Calculations on the K(Ba) defect in monoclinic BaW₂TeO₉ (space group P2₁) (in the growth that favours it most) with r²SCAN with HSE06 band edges yield a formation energy at the VBM for charge state +1 of 1.17 eV, a formation energy at the VBM for charge state 0 of 1.87 eV and a formation energy at the VBM for charge state -1 of 2.85 eV.
Calculations on tetragonal Ca₂Au₄InAl₃ (space group P4̄m2) with DFT-r2SCAN yield a resistivity × MFP, worst axis of 42.3 ×10⁻¹⁶ Ω m².
With DFT-r2SCAN, we obtain for rhombohedral Cr₂Ni₂C (space group R3̄m) a volume of 10.1 Å^3/atom.
With r²SCAN+rVV10, we obtain for melt-quenched amorphous In₀.₅₆Sn₀.₃₇Ge₀.₀₇O₁.₇₂ (remark: a learned potential made the glass) a harmonic heat capacity at 500 K of 0.433 kJ/(kg K) and a harmonic heat capacity at 600 K of 0.447 kJ/(kg K).
Calculations on RbK2Nb3O9 (space group P3m1) with mBJ (remark: doubtful) yield a reciprocal of the direction-averaged inverse hole effective mass of 2.132 m₀.
With DFT-HSE06, we obtain for Tl2CrCl5 (space group P4/mmm) a calculated E_gap of 2.60 eV.
With r²SCAN+rVV10 and HSE06, we obtain for orthorhombic BaSrMnSe₃ (space group Pnma) an ε_inf of 5.31, a phonon contribution to the static permittivity of 5.75, a refractive index n of 2.30, a birefringence magnitude of 0.015, a below-gap reflectance of 0.156 and a high-frequency polarizability α_∞ of 24.0 Å³ per formula unit.
With DFT-r2SCAN, we obtain for monoclinic BaIn₄ (space group C2/m) a real part of the dielectric constant at a wavelength of 633 nm of -3.4 and an imaginary relative permittivity (2nk) at 633 nm of 25.
With DFT-r2SCAN, we obtain for hexagonal Sc₂ZnC (space group P6₃/mmc) a Drude plasma energy ħΩ_p of 3.11 eV, a Fermi velocity v_F (rms) of 4.29 ×10⁵ m/s, an electrical resistivity times electron MFP of 25.6 ×10⁻¹⁶ Ω m², a smallest principal plasma frequency of 1.15 eV, an ω_p,max of 3.72 eV and a ρλ product along the best axis of 18.5 ×10⁻¹⁶ Ω m².
With DFT-r2SCAN, we obtain for Na3Nb4O12 (space group P1) a K_0 of 107 GPa.
Calculations on Ir-193 Moessbauer spectrometry of orthorhombic Hf₂TiIr₂In₃ (space group Amm2) with DFT-r2SCAN yield a chemical isomer shift of Ir relative to iridium metal of 1.47 mm/s.
With DFT-PBEsol, we obtain for tetragonal La₂CoPtC (space group P4/mmm) a DOS near E_F (about ±0.2 eV) of 0.518 states/eV per atom, an isotropic shear modulus μ (Hill approximation) of 39.10 GPa, a Young's modulus (Voigt–Reuss–Hill average) of 105.2 GPa, a stiffness matrix element C11 of 188.2 GPa, a stiffness matrix element C12 of 74.57 GPa and a stiffness matrix element C13 of 46.60 GPa.